orthorhombic LaSn4 in Imma by r2SCAN → Vzz(La) 5.79 ×10²¹ V/m², EFG asymmetry parameter η at the La site 0.53, absolute value of eQV_zz/h at the lanthanum nucleus 28.9 MHz, La NQR frequency ν_NQR (highest line) 6.00 MHz
rhombohedral Sr2Ag6Ga3 in R-3c by r2SCAN → Vzz(Sr) 1.80 ×10²¹ V/m², EFG asymmetry parameter η at the Sr site 0.00, absolute value of eQV_zz/h at the strontium nucleus 13.3 MHz, Sr NQR frequency ν_NQR (highest line) 2.22 MHz, Vzz(Ag) 10.4 ×10²¹ V/m², EFG asymmetry parameter η at the Ag site 0.72